DFT results

PdIr2O6 [P321]; r2SCAN shifted to the HSE06 gap; refractive index at 589 nm (across c) 3.90; refractive index at 589 nm (along c) 3.63
(O2)BiF6 [No. 2]; r2SCAN+rVV10 shifted to the HSE06 gap; refractive index at 589 nm (at 33° from b) 1.60; refractive index at 589 nm (at 38° from a) 1.81; refractive index at 589 nm (at 44° from c) 2.04
Mg2MnSbO6 [No. 1]; r2SCAN+U shifted to the HSE06 gap; refractive index at 589 nm (at 61° from a) 1.90; refractive index at 589 nm (at 21° from c) 2.05; refractive index at 589 nm (at 35° from a) 2.08
Cu4PbP10 [No. 160]; r2SCAN shifted to the HSE06 gap; refractive index at 589 nm (across c) 4.54; refractive index at 589 nm (along c) 4.36
Ag3Sc3TiSe8 [No. 166]; r2SCAN shifted to the HSE06 gap; refractive index at 589 nm (across c) 3.82; refractive index at 589 nm (along c) 3.58
RbTmBeS3 [Cmcm]; r2SCAN shifted to the HSE06 gap; refractive index at 589 nm (along a) 2.21; refractive index at 589 nm (along b) 2.09; refractive index at 589 nm (along c) 2.20
LaCu3Te3 [No. 148]; r2SCAN+rVV10 shifted to the HSE06 gap; refractive index at 589 nm (across c) 4.53; refractive index at 589 nm (along c) 4.94
BaCuF5 [No. 74]; r2SCAN shifted to the HSE06 gap; refractive index at 589 nm (along a) 1.65; refractive index at 589 nm (along b) 1.79; refractive index at 589 nm (along c) 1.66
AgAuF5 [C2/c]; r2SCAN+rVV10 shifted to the HSE06 gap; refractive index at 589 nm (at 5° from a) 1.82; refractive index at 589 nm (along b) 2.09; refractive index at 589 nm (nearly perpendicular to the ab plane) 3.15
C9H13NO2S [P21]; r2SCAN+rVV10 shifted to the HSE06 gap; refractive index at 589 nm (at 15° from a) 1.62; refractive index at 589 nm (along b) 1.75; refractive index at 589 nm (at 21° from c) 1.87
Cu2HgO4 [No. 88]; r2SCAN shifted to the HSE06 gap; refractive index at 589 nm (across c) 3.08; refractive index at 589 nm (along c) 3.97
Na2Li2PdO4 [No. 12]; r2SCAN shifted to the HSE06 gap; refractive index at 589 nm (at 12° from c) 2.14; refractive index at 589 nm (at 14° from a) 2.34; refractive index at 589 nm (along b) 2.41
NaCaLaCl6 [No. 163]; r2SCAN+rVV10 shifted to the HSE06 gap; refractive index at 589 nm (across c) 1.70; refractive index at 589 nm (along c) 1.67
CuCoSnS4 [No. 74]; r2SCAN shifted to the HSE06 gap; refractive index at 589 nm (along a) 3.87; refractive index at 589 nm (along b) 4.07; refractive index at 589 nm (along c) 4.26
RbK2NaCl4 [No. 63]; r2SCAN+rVV10 shifted to the HSE06 gap; refractive index at 589 nm (along a) 1.55; refractive index at 589 nm (along b) 1.55; refractive index at 589 nm (along c) 1.54
Li4AlCrO6 [No. 5]; r2SCAN+U shifted to the HSE06 gap; refractive index at 589 nm (perpendicular to the ab plane) 2.41; refractive index at 589 nm (along b) 2.83; refractive index at 589 nm (along a) 3.06
Ba2NpZrO6 [No. 12]; r2SCAN shifted to the HSE06 gap; refractive index at 589 nm (nearly perpendicular to the bc plane) 2.04; refractive index at 589 nm (at 3° from b) 2.04; refractive index at 589 nm (along c) 2.05
YAuSnTe3 [P21/m]; r2SCAN+rVV10 shifted to the HSE06 gap; refractive index at 589 nm (at 32° from a) 4.60; refractive index at 589 nm (at 17° from c) 5.40; refractive index at 589 nm (along b) 5.69
TaNb2O7F [No. 65]; r2SCAN shifted to the HSE06 gap; refractive index at 589 nm (along a) 2.20; refractive index at 589 nm (along b) 2.17; refractive index at 589 nm (along c) 2.69
KRa2BiO5 [Immm]; r2SCAN shifted to the HSE06 gap; refractive index at 589 nm (along a) 2.04; refractive index at 589 nm (along b) 2.05; refractive index at 589 nm (along c) 2.12
KMnInF6 [P-31c]; r2SCAN+U shifted to the HSE06 gap; refractive index at 589 nm (across c) 1.43; refractive index at 589 nm (along c) 1.40
Cs3TlIn2Br6 [C2/m]; r2SCAN+rVV10 shifted to the HSE06 gap; refractive index at 589 nm (perpendicular to the ab plane) 1.96; refractive index at 589 nm (along a) 1.98; refractive index at 589 nm (along b) 1.98
CaAt2 [No. 164]; r2SCAN shifted to the HSE06 gap+SOC; refractive index at 589 nm (across c) 2.29; refractive index at 589 nm (along c) 2.25
Y2GeBr2 [No. 166]; r2SCAN+rVV10 shifted to the HSE06 gap; refractive index at 589 nm (across c) 2.40; refractive index at 589 nm (along c) 3.17